compound; space group; functional; remark; result
BaZn2AlGe; I4mm; DFT (PBEsol); -; "unit cell volume 212.5 Å³; number of formula units Z 2; volume per atom 21.25 Å³"
cubic MoSTe; F-43m; PET-MAD-S 1.6 (machine-learned potential); -; "unit cell volume 1079 Å³; number of atoms in the cell 48"
hexagonal WTaSe₄; P-6m2; PBE+D3(BJ); -; unit cell volume (6 atoms) 122.8 Å³
cubic Sc₆MgSe₈; Fm-3m; DFT (r2SCAN); -; "unit cell volume 1289 Å³; number of atoms in the cell 60; volume per atom 21.49 Å³"
monoclinic AlSc₃Y₂N₆; C2/m; PET-OMat-S (machine-learned potential); -; "unit cell volume 291.7 Å³; number of atoms in the cell 24"
triclinic HgMgGe₂As₃P; P1; HISS; -; "unit cell volume 190.3 Å³; number of formula units Z 1; volume per atom 23.79 Å³"
cubic SnN; Fm-3m; DFT (PBEsol); -; "unit cell volume 113.1 Å³; number of formula units Z 4; volume per atom 14.14 Å³"
tetragonal RuK₂Cl₄Br₂; I4/mmm; r2SCAN+D3(BJ)-ATM; -; "unit cell volume 481.9 Å³; number of atoms in the cell 18"
monoclinic InSe; C2/m; rev-vdW-DF2; -; "unit cell volume 218.1 Å³; number of atoms in the cell 8"
hexagonal InCuHf; P6₃mc; DFT (r2SCAN); -; unit cell volume (6 atoms) 111.4 Å³
tetragonal HfCo₂Si₂; I4/mmm; SevenNet-l3i5 (machine-learned potential); -; "unit cell volume 133.9 Å³; number of formula units Z 2"
Dy2Fe17C3; R-3m; DFT (PBE); -; unit cell volume (hexagonal axes, Z = 3) 801.2 Å³
orthorhombic PtRbH₂; Cmcm; OFR2; -; "unit cell volume 313.3 Å³; number of formula units Z 4"
MgMo2O7; R-3; DFT (r2SCAN); -; unit cell volume (hexagonal axes, 30 atoms) 569.7 Å³
half-Heusler SnAlLi; F-43m; DFT (r2SCAN); -; "unit cell volume 263.5 Å³; number of formula units Z 4; volume per atom 21.96 Å³"
tetragonal WNbTaC₃; I4mm; DFT (PBE); -; "unit cell volume 131.9 Å³; number of formula units Z 2"
orthorhombic SnBa₂Sb₂; Immm; DFT (PBEsol); -; unit cell volume (10 atoms) 345.9 Å³
triclinic ScS₂; P-1; r2SCAN+rVV10; -; "unit cell volume 119.3 Å³; number of formula units Z 2; volume per atom 19.88 Å³"
monoclinic Ga₂InZn₂As₃Te₂; C2; r2SCAN+rVV10; -; unit cell volume (Z = 2) 514.4 Å³
triclinic Sb₃AsO₆; P-1; r2SCAN+rVV10; -; unit cell volume (Z = 2) 331.8 Å³
rhombohedral B₂PSb; R3m; PET-OMat-S (machine-learned potential); -; unit cell volume (hexagonal axes, 12 atoms) 179.8 Å³
V5CuFe4; P4/mmm; DFT (r2SCAN); doubtful: it relaxed to a cell whose proportions differ from the given one's by over 8%; "unit cell volume 129.1 Å³; number of atoms in the cell 10; volume per atom 12.91 Å³"
cubic Ni₂Ti; Fd-3m; DFT (PBEsol); -; "unit cell volume (24 atoms) 290.0 Å³; volume per atom 12.08 Å³"
monoclinic scandium aluminate (ScAlO₃); Cm; rigid-ion Morse (force field); -; "unit cell volume 223.3 Å³; number of formula units Z 4; volume per atom 11.17 Å³"
ScP2; P6/mmm; PET-MAD-S 1.6 (machine-learned potential); -; "unit cell volume 49.03 Å³; number of formula units Z 1; volume per atom 16.34 Å³"
Ta2V3CN4; P3m1; MACE-MPA-0 (machine-learned potential); -; "unit cell volume 98.21 Å³; number of atoms in the cell 10; volume per atom 9.821 Å³"
orthorhombic germanium disulfide; -; r2SCAN+rVV10; -; "unit cell volume 1824 Å³; number of formula units Z 24; volume per atom 25.34 Å³"
tetragonal Cu₂FeMnTe₄; P-42m; WC; not the ground state; "unit cell volume 184.8 Å³; number of atoms in the cell 8"
hexagonal Au₂Ba; P6/mmm; SOGGA11; -; "unit cell volume 87.88 Å³; number of formula units Z 1"
trigonal Zn₃CdMg₂O₆; P3m1; N12; -; "unit cell volume 119.6 Å³; number of formula units Z 1"
CsZnAs3O6; R3; DFT (PBEsol); -; "unit cell volume (hexagonal axes, Z = 3) 600.4 Å³; volume per atom 18.19 Å³"
orthorhombic TaInTlKSe₄; I222; PET-OMAD-S+D3(BJ) (machine-learned potential); -; unit cell volume (16 atoms) 439.9 Å³